{"formula": "BaSrZrS4", "sg": "P21/m", "xc": "PBEsol", "unit cell volume (Z = 2) [Å³]": 392.4}
{"formula": "MnFeCo6", "sg": "Cmmm", "xc": "PET-OMat-S (machine-learned potential)", "unit cell volume [Å³]": 165.6, "number of atoms in the cell": 16}
{"formula": "Rb2KCaBr5", "sg": "Immm", "xc": "r2SCAN+rVV10", "unit cell volume (18 atoms) [Å³]": 698.0, "volume per atom [Å³]": 38.78}
{"formula": "TbAs", "sg": "Fm-3m", "xc": "r2SCAN", "conventional cell volume (Z = 4) [Å³]": 200.1}
{"formula": "Cd2ZnSeSTe", "sg": "C2", "xc": "MACE-MPA-0 (machine-learned potential)", "unit cell volume [Å³]": 686.7, "number of atoms in the cell": 24, "volume per atom [Å³]": 28.61}
{"formula": "Y2Cu2Te", "sg": "P-6m2", "xc": "r2SCAN", "unit cell volume [Å³]": 115.9, "number of atoms in the cell": 5}
{"formula": "AgAuAl2S4", "sg": "I-4", "xc": "B1WC", "cell volume V (16 atoms) [Å³]": 327.2, "volume per atom [Å³]": 20.45}
{"formula": "LiAlP2S6", "sg": "C2/c", "xc": "HSE06+D3", "unit cell volume (Z = 4) [Å³]": 826.7, "volume per atom [Å³]": 20.67}
{"formula": "Tl3CdBr6", "sg": "P21/c", "xc": "r2SCAN+rVV10", "unit-cell volume (Z = 2) [Å³]": 635.8}
{"formula": "NbMo2C", "sg": "Cmcm", "xc": "PET-MAD-S 1.6 (machine-learned potential)", "conventional cell volume (Z = 4) [Å³]": 215.5}
{"formula": "ordered AlTe0.25Se0.375S0.375", "sg": "P3m1", "xc": "LDA", "conventional cell volume (16 atoms) [Å³]": 385.8}
{"formula": "RbTaTe3", "sg": "P63/mmc", "xc": "HSEsol", "conventional cell volume (Z = 2) [Å³]": 352.1}
{"formula": "Ca2Bi2Se5", "sg": "Pnma", "xc": "r2SCAN+rVV10", "conventional cell volume [Å³]": 982.4, "number of atoms in the cell": 36}
{"formula": "FeCo4Pd", "sg": "P3m1", "xc": "PET-OMat-S (machine-learned potential)", "volume of the conventional unit cell [Å³]": 70.18, "number of formula units Z": 1}
{"formula": "Li3CeSc2Te6", "sg": "C2/m", "xc": "r2SCAN+rVV10", "cell volume V (24 atoms) [Å³]": 658.1}
{"formula": "Mg2YAu2", "sg": "I4/mmm", "xc": "HSE06", "unit cell volume (Z = 2) [Å³]": 214.9}